First-principles data

W3MoTe8 in P-6m2 was studied in r²SCAN+rVV10 (remark: without LO-TO splitting), where its ω$_{max}$(Γ) equals 292 cm^-1.

zinc mercury selenide (ZnHg$_4$Se$_5$) in I$\bar{4}$m2 (on the lattice of CdHg4Se5) was studied in DFT-PBEsol, where its ⟨d$_{NN}$⟩ equals 2.636 Å and its average distance from the Zn site to its 4 nearest neighbors equals 2.522 Å.

As$_2$TeSe$_2$ in C2/m was studied in r²SCAN+rVV10, where its density equals 5.55 g/cm3, its signed distance to the hull of all other phases (positive above) equals 2 meV per atom and its cohesive energy (E$_{coh}$) equals 2.90 eV atom⁻¹.

An O$_{\mathrm{i}}$ center in orthorhombic BaSi$_2$O$_5$ (in the growth that favours it most) was studied in r²SCAN with HSE06 band edges, where its defect formation enthalpy with the Fermi energy at midgap equals 2.26 eV.

YHfCu$_6$ intermetallic in Pmm2 was studied in DFT-r2SCAN, where its volume-normalized absorption cross section of a small nanosphere in water (400–700 nm) equals 21 μm²/μm³ and its volume-normalized absorption cross section of a small nanosphere in water (700–1350 nm) equals 5.7 μm²/μm³.

Within DFT-HSE06, rubidium neptunium zirconium sulfide (Rb$_4$Np$_3$ZrS$_8$) in R$\bar{3}$m is found to have a calculated VBM–CBM gap of 0.00 eV.

Within HSE12s, calcium palladium silicide (CaPd$_5$Si) in P4/mmm is found to have a calculated VBM–CBM gap of 0.00 eV.

Within r²SCAN+rVV10 shifted to the HSE06 gap, C6H8K2O8 in P21/c is found to have an E$_{onset}$ (direct absorption, α = 1/μm) of 6.69 eV, a calculated energy difference ΔE (absorption onset minus band gap) of 0.04 eV, an E$_{onset}$ (direct absorption, α = 10/μm) of 6.73 eV, a linear absorption coefficient (direct transitions, 589 nm) of 0.00 per μm and a η$_{max}$ of an ideal 0.5 μm thick solar cell (direct transitions only) of 0.0 %.

Within DFT-r2SCAN, VMoZn$_4$ intermetallic in F$\bar{4}$3m is found to have an enthalpy of formation of -0.05 eV atom⁻¹.

C$_2$H$_3$K$_2$O$_5$P in P2$_1$/c (at 300 K) was studied in r²SCAN+rVV10, where its lattice thermal conductivity along the a axis within a single 100 nm grain equals 1.1 W/(m K).

Within RPA@r²SCAN, ZrNi2Si2 in I4/mmm is found to have an enthalpy of formation of -0.75 eV atom⁻¹.

Within DFT-r2SCAN, FeZrGaMo metallic glass (atomic ratio Fe:Zr:Ga:Mo = 66:17:10:7) (remark: a learned potential made the glass) is found to have a density of 7.680 g/cm3, a mean coordination number ⟨r⟩ of 12.4, an average distance between bonded atoms of 2.728 Å and a formation energy E$_f$ of 0.039 eV atom⁻¹.

Within DFT-PBEsol, MgMoIr$_2$ intermetallic in P4/mmm is found to have a volume per atom of 14.8 Å^3/atom.

Within r²SCAN+rVV10, uranium hafnium selenide (U$_2$HfSe$_6$) in C2/m is found to have an E$_{hull}$ of 64 meV per atom, a cohesive energy (E$_{coh}$) of 5.34 eV atom⁻¹, a density of 7.19 g/cm3 and a SOC-corrected formation energy of -1.470 eV atom⁻¹.

Within r²SCAN+U, NiMnSi$_2$O$_6$ in P2$_1$/c is found to have a maximum local moment m$_{max}$ of 4.17 Bohr magnetons, a magnetic polarization J of 0.00 T and an energy of the lowest non-ferromagnetic order relative to the ferromagnetic state of -2 meV per magnetic atom.

Within DFT-r2SCAN, calcium yttrium magnesium selenide (Ca$_2$YMgSe$_4$) in P2/m is found to have a bulk modulus K of 62 GPa.